When Mg3AgIn2 in P4/mmm is calculated with r2SCAN (remark: metallic, and in good metals electrons carry most of the heat), the bulk-to-shear modulus ratio is 5.26, the longitudinal acoustic velocity is 3.49 km s⁻¹, the transverse sound velocity is 1.36 km s⁻¹, the Debye sound velocity v_D is 1.54 km s⁻¹, the Debye characteristic temperature is 166 K and the minimum lattice thermal conductivity is 0.45 W/m·K. When 2H-InSe in P6₃/mmc, No. 194 is calculated with AMSET without the carriers' screening of phonons (r2SCAN's bands fitted to HSE06's, with spin-orbit coupling), the fraction of hole scattering due to polar phonons in the pure crystal at 300 K is 94 %, the AMSET p-type PF_best/PF_worst at 300 K and the optimal doping for the best axis is 7.2, the p-type PF_max (AMSET, best axis, 300 K) is 13.9 μW/(cm K²), the AMSET electrical conductivity at 300 K for a hole concentration of 10¹⁹ cm⁻³ is 95 S/cm and the AMSET-calculated mobility at 300 K for a hole concentration of 10¹⁹ cm⁻³ is 59 cm²/(V s). When monoclinic Bi₄Ti₃O₁₂ in Cc, No. 9 is calculated with r2SCAN, the average electron effective mass is 1.40 m0. When Zn3HgS2Se2 in C2 is calculated with r2SCAN+D3(BJ), the hole eff. mass (directional harmonic avg.) is 0.286 m0 and the formation energy referenced to the I4̄2d phases of Hg₂SSe and Zn₂SSe is 8.157 meV atom⁻¹. We ran r2SCAN on orthorhombic Dy₂SiO₄Se in Pbcm, No. 57 and found that its formation energy per atom is -3.33 eV/atom. When trigonal BaGe₂Si₂ in P3̄m1, No. 164 is calculated with PBEsol, the calculated band gap is 0.00 eV. When orthorhombic YBi₃O₄Se₂ in Amm2, No. 38 (ε_biax = +0.5% in the (001) plane) is calculated with r2SCAN+rVV10, the E(ε) − E(0) is 0.588 meV atom⁻¹ and the mean biaxial stress (tension positive) is 1.069 GPa. We ran HSE06 on trigonal Yb₃H₈ in P3̄1m, No. 162 and found that its calculated band gap is 0.16 eV. We ran r2SCAN+rVV10 with HSE06 band edges on an orthorhombic Ni₂Si (101) contact to hexagonal BN (0001) (remark: this method failed a lab check: a barrier's change between two metals on one substrate) and found that its Schottky barrier to the conduction band is 2.53 eV and its Schottky barrier to the valence band is 2.99 eV. When Cd2SnSiAs4 in I-4 is calculated with r2SCAN+rVV10, the calculated smallest valence-to-conduction band separation at the same k-point is 0.58 eV. We ran r2SCAN+rVV10 on monoclinic La₅PTe₅ in C2/m, No. 12 and found that its Bader partial charge averaged over La sites is 1.64 e, its Bader partial charge averaged over P sites is -1.88 e and its Bader partial charge averaged over Te sites is -1.26 e. We ran PBE0 on monoclinic Be₂Au₄O₅(OH)₃F₃ in P2₁/m, No. 11 and found that its magnetization M is 0.00 μB/atom.